When Br₄CsCu₂Li (space group I222, #23) is calculated with MS0, the hole effective mass (harmonic mean over directions) is 1.991 mₑ.
When GaN₃Ti₄ (space group P6₃/mmc, #194) is calculated with r2SCAN, the per-atom electron population of the occupied N(2p) states is 4.2 and the mean energy of the filled nitrogen 2p states measured from the Fermi level is -5.62 eV.
We ran HSE06 on KNaPo (space group P4/nmm, #129) and found that its enthalpy of formation is -1.00 eV atom⁻¹.
When Ni3Ru2Pt4 (space group C2/m) is calculated with r2SCAN, the density of states at the Fermi level is 1.11 per eV per atom.
When Ba4NiI3 (space group P2/c) is calculated with r2SCAN+rVV10, the total magnetic moment per atom is 0.00 μ_B/atom.
We ran r2SCAN+rVV10 with HSE06 band edges on In on As's site in InAsS3 (space group Pnma) (in the growth that favours it most) (remark: further charges may be stable) and found that its formation energy at the VBM for charge state 0 is 0.37 eV and its formation energy at the VBM for charge state -2 is 4.50 eV.
When GeHNa (space group P2₁/m, #11) is calculated with r2SCAN, the Vzz at the Na nucleus is -0.60 ×10²¹ V/m², the ηQ(Na) is 0.37, the Na NQCC (absolute value) is 1.50 MHz, the highest NQR transition frequency for Na is 0.766 MHz, the Vzz at the Ge nucleus is -8.97 ×10²¹ V/m² and the ηQ(Ge) is 0.59.
When Ba4Pt2ZnCuSb4 (space group Imm2) (-2% uniaxial strain along [001]) is calculated with r2SCAN+D3(BJ)-ATM, the density of states within about 0.4 eV of the Fermi energy is 0.221 states/eV per atom, the energy relative to the unstrained structure is 3.492 meV/atom and the uniaxial normal stress (compression negative) is -1.942 GPa.
When the (1 0 -2) surface plane of O₅SiSnSr (space group C2/c, #15) (2 O termination above SrSnSiO) is calculated with r2SCAN, the energy of occupied surface states above the valence band maximum is 0.96 eV, the unoccupied surface-state position below the conduction band edge is 0.70 eV and the tensile surface stress τ averaged over in-plane directions is -0.1 N/m.
We ran r2SCAN on AuCuInLa (space group F-43m, #216) and found that its color coordinate L* is 83, its CIELAB a* (+ red, − green) is -3, its colour coordinate b* is 25 and its metric chroma C*ab is 25.
We ran r2SCAN on Au₁₂Pd₅Sr₂ (space group R-3m, #166) and found that its bare Drude plasma energy is 4.26 eV, its lowest bare plasma energy over all polarisations is 3.85 eV, its −Re(ε)/Im(ε) at a wavelength of 633 nm is 0.20, its solar absorptance of an opaque sample is 40 %, its fraction of daylight transmitted by a 10-nm-thick film is 29 % and its bandwidth of hyperbolic dispersion is 0.00 eV.
We ran r2SCAN+rVV10 on Ag₂In₂Se₃Te (space group C2, #5) (absolute temperature 300 K) and found that its frequency ω at which the normalized cumulative κL of 100 nm grains reaches 50% is 34 cm⁻¹ and its frequency ω at which the normalized cumulative κL of 100 nm grains reaches 90% is 88 cm⁻¹.
When F₇K₂Mn₂Rb (space group I4/mmm, #139) is calculated with r2SCAN+U, the total magnetic moment per atom is 0.00 μ_B/atom.
We ran MACE-MPA-0+D3(BJ) (machine-learned potential) on Br₄Cs₂Mg (space group I4/mmm, #139) and found that its mean atomic volume is 36.5 Å^3/atom.
When the 193Ir Mössbauer effect in Ho₅Ir₃ (space group P4/ncc, #130) is calculated with r2SCAN, the average Mössbauer isomer shift (IS) referenced to iridium metal is 2.54 mm/s.
We ran r2SCAN+rVV10 on Hg4BeSe5 (space group I-4) and found that its elastic shear modulus is 17.7 GPa, its elastic modulus is 48.1 GPa, its Poisson's ratio ν is 0.36, its density ρ is 7.72 g/cm3, its bulk modulus is 57.6 GPa and its universal anisotropy index A^U is 1.0.
We ran r2SCAN on F₅PdTl₂ (space group P4/mmm, #123) and found that its total magnetic moment per atom is 0.00 μ_B/atom.
When LaPd₄Zn (space group F-43m, #216) is calculated with GAM, the density of states within about 0.2 eV of the Fermi energy is 0.454 states/eV per atom and the structural energy difference relative to the Cmmm form is 73.80 meV/atom.
When antifluorite dirhodium phosphide is calculated with r2SCAN, the (1/ρ)(dρ/dT) at 300 K is 0.38 % per K, the ρ(77 K) is 0.51 μΩ cm, the 8 nm wire resistivity at 300 K along the best of three axes is 16 μΩ cm, the current-weighted electron mean free path at 300 K is 25 nm, the transport relaxation time τtr (Drude model, 300 K) is 27 fs and the electron thermal conductivity ke at 300 K (WF law) is 190 W m⁻¹ K⁻¹.
When barium zinc oxysulfide (space group Cmcm, #63) is calculated with derived from HSE06 and from an estimate of the branch point (r2SCAN), the shifted branch-point energy relative to the valence band maximum is 1.966 eV.
When BiGeS₅Sr₂ (space group Cmc2₁, #36) is calculated with r2SCAN+rVV10, the enthalpy of formation is -1.34 eV atom⁻¹.
We ran PET-OMat-S (machine-learned potential) on Al₃As₂InP₂ (space group Pmm2, #25) and found that its bulk modulus is 69 GPa.
When Na₂O₆SnTe (space group P2₁/c, #14) is calculated with r2SCAN, the Vzz at the Na nucleus is -0.82 ×10²¹ V/m², the ηQ(Na) is 0.31, the Na NQCC (absolute value) is 2.07 MHz, the highest NQR transition frequency for Na is 1.05 MHz, the Vzz at the Sn nucleus is -1.43 ×10²¹ V/m² and the ηQ(Sn) is 0.97.
We ran r2SCAN on CdHg₂O₂ (space group R-3m, #166) and found that its enthalpy of formation is -0.64 eV atom⁻¹.